Simulation summary

Within DFT (r2SCAN), V2B2P (P-6m2) is found to have a volume of the unit cell (Z = 1) of 49.00 Å³.

Within DFT (PBEsol), RbNaIrF6 (P312) is found to have a volume of the unit cell of 166.4 Å³ and a number of atoms in the cell of 9.

Within r2SCAN+U, α-NaFeO2 (R-3m) is found to have a volume of the unit cell (hexagonal axes, Z = 3) of 127.4 Å³ and a volume per atom of 10.62 Å³.

Within DFT (PBE), TaNbCTe (Imm2) is found to have a volume of the unit cell of 132.7 Å³ and a number of atoms in the cell of 8.

TaNO (C2/m) was studied in hybrid DFT (HSE06), where its volume of the unit cell (Z = 8) equals 321.3 Å³.

Sr2Zr3O8 (C2/m) was studied in hybrid DFT (HSE06), where its volume of the unit cell equals 398.5 Å³, its number of formula units Z equals 2 and its volume per atom equals 15.33 Å³.

KZn4(BO3)3 (P2/c) was studied in DFT (r2SCAN), where its volume of the unit cell equals 431.1 Å³ and its number of formula units Z equals 2.

Within MEAM (force field), VPt3 (Pm-3m) is found to have a volume of the unit cell of 57.72 Å³ and a number of formula units Z of 1.

rocksalt TiC was studied in DFT (PBEsol), where its volume of the unit cell equals 79.21 Å³ and its number of atoms in the cell equals 8.

Within LAK, ordered V3W0.5Mo0.5 (P4/mmm) is found to have a volume of the unit cell (8 atoms) of 116.2 Å³.

SnPbSi2CGe3 (Cm) was studied in DFT (r2SCAN), where its volume of the unit cell (16 atoms) equals 353.0 Å³.

LaSi2NbO8 (I-4m2) was studied in MACE-MPA-0 (machine-learned potential), where its volume of the unit cell equals 294.0 Å³ and its number of atoms in the cell equals 24.

Within PET-OMAD-S (machine-learned potential), ordered KTe0.5S1.5 (Cc) is found to have a volume of the unit cell (24 atoms) of 716.6 Å³.

Within DFT-LDA, BaSn(PO4)2 (C2/m) is found to have a volume of the unit cell of 325.4 Å³, a number of atoms in the cell of 24 and a volume per atom of 13.56 Å³.

Within optB88-vdW, SnGeSe4 (C2/m) is found to have a volume of the unit cell (12 atoms) of 308.7 Å³.

Fe10O9F11 (Pm) was studied in r2SCAN+U, where its volume of the unit cell equals 334.2 Å³, its number of formula units Z equals 1 and its volume per atom equals 11.14 Å³.

Within PET-OMAD-S+D3(BJ) (machine-learned potential), wurtzite AlSb (P63mc) is found to have a volume of the unit cell of 112.6 Å³ and a number of atoms in the cell of 4.

Within DFT (r2SCAN), AuAlSe2 (I-42d) is found to have a volume of the unit cell (Z = 4) of 387.4 Å³.

SbBrF2 (Pmn21) was studied in r2SCAN+rVV10, where its volume of the unit cell equals 180.2 Å³ and its number of formula units Z equals 2.

Fe4Ti2O9 (Cc) was studied in DFT (r2SCAN), where its volume of the unit cell equals 612.6 Å³ and its number of atoms in the cell equals 60.

Within DFT-LDA, MoO3-II (P21/m) is found to have a volume of the unit cell of 95.47 Å³ and a number of atoms in the cell of 8.

Within DFT (r2SCAN), Sc5Ag4Al (P4/mmm) is found to have a volume of the unit cell (10 atoms) of 198.4 Å³.

Within DFT (PBEsol), BaCaGe (Pnma) is found to have a volume of the unit cell (12 atoms) of 385.1 Å³.

InB6N4Sb3 (Imm2) was studied in DFT (r2SCAN), where its volume of the unit cell (Z = 2) equals 335.9 Å³ and its volume per atom equals 11.99 Å³.